Computed values

Compound & Symmetry & Theory & Reflectivity (450 nm) [%] & Reflectivity (550 nm) [%] & Reflectivity (633 nm) [%] & Reflectivity (650 nm) [%] \\
\hline
MgNiGe3 & Cmmm & r2SCAN & 53 & 53 & 55 & 56 \\
Y2Ga3Ge2 & C2/m & r2SCAN & 61 & 62 & 62 & 62 \\
Mg3P2Pd4Pt3 & Cmmm & r2SCAN & 57 & 60 & 64 & 63 \\
Mo5W4Zr & P4/mmm & r2SCAN & 54 & 59 & 64 & 64 \\
InTaSe2 & P-6m2 & r2SCAN & 37 & 41 & 32 & 32 \\
Ni3Sn2 & R-3m & r2SCAN & 41 & 53 & 62 & 63 \\
AgAuSn4 & P2/m & r2SCAN & 72 & 79 & 82 & 82 \\
Au5Ga2Sr & Immm & r2SCAN & 64 & 71 & 71 & 71 \\
InPt3Sn4Sr2 & P-4m2 & r2SCAN & 44 & 55 & 52 & 52 \\
Ca4MgN8Ta3 & R-3m & r2SCAN & 28 & 23 & 20 & 19 \\
Ga2NiPd3 & Ibam & r2SCAN & 47 & 52 & 55 & 56 \\
CaGa6Ir4 & I-42m & r2SCAN & 40 & 46 & 51 & 52 \\
Ga3La3Zn8 & C2/m & r2SCAN & 61 & 63 & 64 & 64 \\
AsBaPd2Sn & I4/mmm & r2SCAN & 39 & 48 & 52 & 52 \\
Ga4LaSc3 & Pmma & r2SCAN & 58 & 57 & 56 & 57 \\
CaMg2Pd & Cmcm & r2SCAN & 55 & 73 & 79 & 80 \\
Nb4MoSi3 & I4/mcm & r2SCAN & 53 & 56 & 57 & 58 \\
NiPt2 & I4/mmm & r2SCAN & 67 & 70 & 71 & 71 \\
AlAuCu2 & P4/mmm & r2SCAN & 59 & 52 & 60 & 64 \\
CrNiRh6 & P4/mmm & r2SCAN & 72 & 74 & 77 & 77 \\
AlB4Cr3 & Pmmm & r2SCAN & 44 & 50 & 50 & 50 \\
As2CaPb2 & R-3m & r2SCAN+rVV10 & 49 & 45 & 42 & 42 \\
Co4GeMn3 & I4/mmm & r2SCAN & 54 & 52 & 42 & 40 \\
Bi2NbZr6 & P-62m & r2SCAN & 48 & 53 & 57 & 59 \\
TaNbB3 & Cmcm & r2SCAN & 50 & 54 & 59 & 60 \\
CaGa2Sb2 & R-3m & r2SCAN+rVV10 & 50 & 46 & 44 & 44 \\
Ca2In3Sn3 & Pmmm & r2SCAN & 77 & 78 & 80 & 80 \\
AuLa2Rh3 & R-3m & r2SCAN & 53 & 53 & 60 & 62 \\
BiDyPt & F-43m & r2SCAN & 53 & 49 & 49 & 49 \\
Co2GaSr & P6_3/mmc & r2SCAN & 51 & 44 & 48 & 51 \\
AlCrZn2 & P4/mmm & r2SCAN & 61 & 50 & 54 & 53 \\
TiRu4Sn3 & I4/mmm & r2SCAN & 52 & 52 & 50 & 49 \\